First-principles data

Compound & Symmetry & Method & Result & measured \\
\hline
rhombohedral K$_2$TiSi$_3$O$_9$ & R3 & r2SCAN & shear elastic modulus 43.3 GPa; tensile modulus 101 GPa; Poisson coefficient 0.16; density 2.73 g/cm^3; bulk modulus 48.9 GPa; elastic anisotropy (universal index) 0.19 & - \\
monoclinic Ca$_2$TiO(PO$_4$)$_2$ & Cc & r2SCAN & shear elastic modulus 42.2 GPa; tensile modulus 112 GPa; Poisson coefficient 0.33; density 3.47 g/cm^3; bulk modulus 105 GPa; elastic anisotropy (universal index) 1.9 & - \\
orthorhombic Zr$_2$Ni$_3$Pt$_3$ & Pmmm & r2SCAN & shear elastic modulus 95.5 GPa; tensile modulus 249 GPa; Poisson coefficient 0.30; density 13.3 g/cm^3; bulk modulus 213 GPa; elastic anisotropy (universal index) 0.19 & - \\
tetragonal Y$_2$Ni$_2$Ga$_7$Ge & I4mm & r2SCAN & shear elastic modulus 53 GPa; tensile modulus 134 GPa & - \\
VFeIrPt & Pmmm & r2SCAN & shear elastic modulus 137 GPa; tensile modulus 344 GPa; Poisson coefficient 0.26; density 14.9 g/cm^3; bulk modulus 238 GPa; elastic anisotropy (universal index) 0.59 & - \\
Ba5Zr2N6 & P-1 & r2SCAN & shear elastic modulus 26.7 GPa; tensile modulus 69.7 GPa; Poisson coefficient 0.31; density 5.58 g/cm^3; bulk modulus 59.4 GPa; elastic anisotropy (universal index) 0.55 & - \\
rhombohedral TlAgO$_2$ & R$\bar{3}$m & r2SCAN & shear elastic modulus 17.6 GPa; tensile modulus 49.9 GPa; Poisson coefficient 0.42; density 8.78 g/cm^3; bulk modulus 99.3 GPa; elastic anisotropy (universal index) 8.9 & - \\
cubic Y$_4$Pd$_{12}$Zn & Im$\bar{3}$m & r2SCAN & shear elastic modulus 42.4 GPa; tensile modulus 115 GPa; Poisson coefficient 0.36; density 9.56 g/cm^3; bulk modulus 137 GPa; elastic anisotropy (universal index) 0.01 & - \\
tetragonal magnesium acetylide & P4$_2$/mnm & r2SCAN & shear elastic modulus 29 GPa; tensile modulus 78 GPa & - \\
HfTiN & Cmmm & r2SCAN & shear elastic modulus 114 GPa; tensile modulus 289 GPa & - \\
Ag2 Hg1 S1 Sn1 Te3 & Cm, No. 8 & r²SCAN+rVV10 & shear elastic modulus 12.6 GPa; tensile modulus 34.3 GPa; Poisson coefficient 0.36; density 6.44 g/cm^3; bulk modulus 39.7 GPa; elastic anisotropy (universal index) 1.2 & - \\
rhombohedral Gd$_6$IrO$_{12}$ & R$\bar{3}$ & r2SCAN & shear elastic modulus 66.6 GPa; tensile modulus 174 GPa; Poisson coefficient 0.30; density 8.24 g/cm^3; bulk modulus 148 GPa; elastic anisotropy (universal index) 0.05 & - \\
tetragonal Ta$_8$Pt & I4/mmm & r2SCAN & shear elastic modulus 82.2 GPa; tensile modulus 219 GPa; Poisson coefficient 0.33; density 17.2 g/cm^3; bulk modulus 219 GPa; elastic anisotropy (universal index) 0.05 & - \\
Co2MnSn & F-43m & r2SCAN & shear elastic modulus 31 GPa; tensile modulus 85 GPa & - \\
tetragonal ScTiNb & P4/nmm & r2SCAN & shear elastic modulus 38.0 GPa; tensile modulus 99.4 GPa; Poisson coefficient 0.31; density 5.06 g/cm^3; bulk modulus 86.8 GPa; elastic anisotropy (universal index) 0.41 & - \\
tetragonal AlMoO(PO$_4$)$_2$ & P4/ncc & r²SCAN+U & shear elastic modulus 35.0 GPa; tensile modulus 77.5 GPa; Poisson coefficient 0.11; density 3.23 g/cm^3; bulk modulus 31.5 GPa; elastic anisotropy (universal index) 2.2 & - \\
rhombohedral CuZnVO$_4$ & R3 & r²SCAN+U & shear elastic modulus 19 GPa; tensile modulus 54 GPa & - \\
monoclinic CdS$_2$O$_3$·2H$_2$O & P2$_1$/c & r²SCAN+D4 & shear elastic modulus 13 GPa; tensile modulus 35 GPa & - \\
triclinic AlPSe$_2$S$_2$ & P1 & r²SCAN+rVV10 & shear elastic modulus 17.4 GPa; tensile modulus 43.0 GPa; Poisson coefficient 0.24; density 3.23 g/cm^3; bulk modulus 26.2 GPa; elastic anisotropy (universal index) 2.9 & - \\
triclinic ZnFeSn$_2$O$_6$ & P1 & r²SCAN+U & shear elastic modulus 51.4 GPa; tensile modulus 139 GPa; Poisson coefficient 0.36; density 6.51 g/cm^3; bulk modulus 152 GPa; elastic anisotropy (universal index) 1.7 & - \\
rhombohedral aluminum hydride & R$\bar{3}$c & r2SCAN & shear elastic modulus 49.0 GPa; tensile modulus 103 GPa; Poisson coefficient 0.05; density 1.49 g/cm^3; bulk modulus 35.8 GPa; elastic anisotropy (universal index) 0.91 & density = 1.48 g/cm³, bulk modulus = 47.9 GPa (298 K, DAC XRD compression) \\
tetragonal SrFe$_4$C$_3$ & P4/mmm & r2SCAN & shear elastic modulus 67 GPa; tensile modulus 172 GPa & - \\
orthorhombic calcium magnesium oxide & Pmmn & r²SCAN+rVV10 & shear elastic modulus 95 GPa; tensile modulus 232 GPa & - \\
orthorhombic SrZn$_2$O$_3$ & Immm & r²SCAN+rVV10 & shear elastic modulus 63 GPa; tensile modulus 164 GPa & - \\
rhombohedral NiGa$_2$SnO$_6$ & R3 & r²SCAN+U & shear elastic modulus 88.2 GPa; tensile modulus 231 GPa; Poisson coefficient 0.31; density 6.61 g/cm^3; bulk modulus 203 GPa; elastic anisotropy (universal index) 0.24 & - \\
cubic Nd$_3$Os$_4$Ge$_{13}$ & Pm$\bar{3}$n & r2SCAN & shear elastic modulus 68.4 GPa; tensile modulus 173 GPa; Poisson coefficient 0.27; density 9.35 g/cm^3; bulk modulus 124 GPa; elastic anisotropy (universal index) 0.00 & - \\
roterbärite (BiCuPdSe$_3$) & - & r2SCAN & shear elastic modulus 18.0 GPa; tensile modulus 47.9 GPa; Poisson coefficient 0.33; density 7.38 g/cm^3; bulk modulus 45.1 GPa; elastic anisotropy (universal index) 1.1 & - \\
cubic TiMo$_2$Al & F$\bar{4}$3m & r2SCAN & shear elastic modulus 45.5 GPa; tensile modulus 126 GPa; Poisson coefficient 0.39; density 7.14 g/cm^3; bulk modulus 193 GPa; elastic anisotropy (universal index) 6.7 & - \\
orthorhombic Y$_5$Ge$_2$Sb$_2$ & Cmce & r²SCAN+rVV10 & shear elastic modulus 38.3 GPa; tensile modulus 96.9 GPa; Poisson coefficient 0.27; density 5.86 g/cm^3; bulk modulus 68.4 GPa; elastic anisotropy (universal index) 0.84 & - \\
orthorhombic MnFeGa & Pnma & r2SCAN & shear elastic modulus 70.0 GPa; tensile modulus 177 GPa; Poisson coefficient 0.26; density 7.57 g/cm^3; bulk modulus 125 GPa; elastic anisotropy (universal index) 0.63 & - \\
tetragonal BaMg$_2$Ge$_2$ & I4/mmm & r2SCAN & shear elastic modulus 40.5 GPa; tensile modulus 95.0 GPa; Poisson coefficient 0.17; density 4.45 g/cm^3; bulk modulus 48.0 GPa; elastic anisotropy (universal index) 0.27 & - \\
monoclinic Sr$_2$Ga$_2$SiO$_7$ & P2$_1$ & r2SCAN & shear elastic modulus 48.0 GPa; tensile modulus 124 GPa; Poisson coefficient 0.29; density 4.47 g/cm^3; bulk modulus 98.2 GPa; elastic anisotropy (universal index) 0.18 & - \\